DFT (r2SCAN) gives Ag3SbS3 in P21/c a vibrational entropy (50 K) of 65.8 J/(mol K), a vibrational entropy (100 K) of 134.4 J/(mol K), a vibrational entropy (200 K) of 230.3 J/(mol K), a vibrational entropy (298 K) of 294.0 J/(mol K), a vibrational entropy (600 K) of 412.3 J/(mol K) and a vibrational entropy (1000 K) of 500.5 J/(mol K). Experimentally, Ag3SbS3 (R3c) has a standard entropy of 309.2 J/(mol K) (298 K, EMF). r2SCAN+U gives MgScMoO4 in Imma a vibrational entropy (50 K) of 4.2 J/(mol K), a vibrational entropy (100 K) of 20.3 J/(mol K), a vibrational entropy (200 K) of 67.9 J/(mol K), a vibrational entropy (298 K) of 114.1 J/(mol K), a vibrational entropy (600 K) of 219.1 J/(mol K) and a vibrational entropy (1000 K) of 303.8 J/(mol K). r2SCAN+U predicts that FeP3O11 in C2/c has a vibrational entropy (50 K) of 20 J/(mol K), a vibrational entropy (100 K) of 58 J/(mol K), a vibrational entropy (200 K) of 148 J/(mol K), a vibrational entropy (298 K) of 231 J/(mol K), a vibrational entropy (600 K) of 426 J/(mol K) and a vibrational entropy (1000 K) of 597 J/(mol K). r2SCAN+U gives Rb2Ni2TeO6 in C2/m a vibrational entropy (50 K) of 23 J/(mol K), a vibrational entropy (100 K) of 69 J/(mol K), a vibrational entropy (200 K) of 165 J/(mol K), a vibrational entropy (298 K) of 244 J/(mol K), a vibrational entropy (600 K) of 414 J/(mol K) and a vibrational entropy (1000 K) of 548 J/(mol K). DFT (r2SCAN) gives Zn2GaSbO6 in R3 a vibrational entropy (50 K) of 10 J/(mol K), a vibrational entropy (100 K) of 43 J/(mol K), a vibrational entropy (200 K) of 121 J/(mol K), a vibrational entropy (298 K) of 189 J/(mol K), a vibrational entropy (600 K) of 339 J/(mol K) and a vibrational entropy (1000 K) of 460 J/(mol K). DFT (r2SCAN) predicts that Cu2HgSnSe2S2 in C2 has a vibrational entropy (50 K) of 55.2 J/(mol K), a vibrational entropy (100 K) of 128.0 J/(mol K), a vibrational entropy (200 K) of 237.6 J/(mol K), a vibrational entropy (298 K) of 310.4 J/(mol K), a vibrational entropy (600 K) of 445.6 J/(mol K) and a vibrational entropy (1000 K) of 546.4 J/(mol K). r2SCAN+U gives orthorhombic perovskite NaFeF3 a vibrational entropy (50 K) of 10.0 J/(mol K), a vibrational entropy (100 K) of 37.5 J/(mol K), a vibrational entropy (200 K) of 92.0 J/(mol K), a vibrational entropy (298 K) of 133.5 J/(mol K), a vibrational entropy (600 K) of 215.0 J/(mol K) and a vibrational entropy (1000 K) of 277.5 J/(mol K). DFT (r2SCAN) gives ZrPdSi in Pnma a vibrational entropy (50 K) of 5.1 J/(mol K), a vibrational entropy (100 K) of 23.1 J/(mol K), a vibrational entropy (200 K) of 58.5 J/(mol K), a vibrational entropy (298 K) of 84.3 J/(mol K), a vibrational entropy (600 K) of 133.8 J/(mol K) and a vibrational entropy (1000 K) of 171.3 J/(mol K).